According to r2SCAN, TiAu₂Zn₂ (Cmcm, orthorhombic) has a CIELAB lightness L* of 76, a color coordinate a* of 1, a CIE 1976 b* coordinate of 2 and a CIE 1976 a,b chroma of 2.
At the r2SCAN level, Rh₅Cu₂SiB₂ (P4/mbm, tetragonal) shows a CIELAB lightness L* of 75, a color coordinate a* of 1, a CIE 1976 b* coordinate of 1 and a CIE 1976 a,b chroma of 1.
At the r2SCAN level, LuScO₂ (R3̄m, rhombohedral) shows a CIELAB lightness L* of 76, a color coordinate a* of -7, a CIE 1976 b* coordinate of 9 and a CIE 1976 a,b chroma of 12.
According to r2SCAN, ScNiRuZn (F4̄3m, cubic) has a CIELAB lightness L* of 77, a color coordinate a* of 5, a CIE 1976 b* coordinate of 3 and a CIE 1976 a,b chroma of 6.
At the r2SCAN level, Ti₅Au₂Si₂ (Cmce, orthorhombic) shows a CIELAB lightness L* of 77, a color coordinate a* of 2, a CIE 1976 b* coordinate of 1 and a CIE 1976 a,b chroma of 2.
At the r2SCAN level, Ca₂HfZrP₄ (P2/m, monoclinic) shows a CIELAB lightness L* of 72, a color coordinate a* of -4, a CIE 1976 b* coordinate of 18 and a CIE 1976 a,b chroma of 19.
According to r2SCAN, Pt₆ZnSn (P4/mmm, tetragonal) has a CIELAB lightness L* of 85, a color coordinate a* of -3, a CIE 1976 b* coordinate of 2 and a CIE 1976 a,b chroma of 4.
According to r2SCAN, YNi₂Cu (R3̄m, rhombohedral) has a CIELAB lightness L* of 81, a color coordinate a* of 1, a CIE 1976 b* coordinate of 1 and a CIE 1976 a,b chroma of 2.
At the r2SCAN level, Ca₃Ag₂Al₄ (C2/m, monoclinic) shows a CIELAB lightness L* of 85, a color coordinate a* of -1, a CIE 1976 b* coordinate of 10 and a CIE 1976 a,b chroma of 10.
At the r2SCAN level, SrPtSnSi₂ (I4mm, tetragonal) shows a CIELAB lightness L* of 75, a color coordinate a* of 2, a CIE 1976 b* coordinate of -1 and a CIE 1976 a,b chroma of 3.
At the r2SCAN level, La4Ni2In3 (P2/m) shows a CIELAB lightness L* of 79, a color coordinate a* of -1, a CIE 1976 b* coordinate of 3 and a CIE 1976 a,b chroma of 3.
At the r2SCAN level, YCrAl5 (P4/mmm) shows a CIELAB lightness L* of 77, a color coordinate a* of 2, a CIE 1976 b* coordinate of -1 and a CIE 1976 a,b chroma of 2.
According to r2SCAN, Ru₂CrAl (P4/mmm, tetragonal) has a CIELAB lightness L* of 80, a color coordinate a* of 4, a CIE 1976 b* coordinate of 1 and a CIE 1976 a,b chroma of 4.
According to r2SCAN, Ba2AuZn6Al (C2/m) has a CIELAB lightness L* of 82, a color coordinate a* of 4, a CIE 1976 b* coordinate of 2 and a CIE 1976 a,b chroma of 4.
According to r2SCAN, Ca2Pt4GaSn3 (P-4m2) has a CIELAB lightness L* of 83, a color coordinate a* of -3, a CIE 1976 b* coordinate of 15 and a CIE 1976 a,b chroma of 15.
At the r2SCAN level, Sr₃MgAl₈ (R3m, rhombohedral) shows a CIELAB lightness L* of 83, a color coordinate a* of -1, a CIE 1976 b* coordinate of 0.00 and a CIE 1976 a,b chroma of 1.